Calculated properties

SSe3SnZr, 2D form, +2% uniaxial strain in its plane, at right angles to a shortest lattice vector / DFT-HSE06 (remark: doubtful) / ionization potential 6.49 eV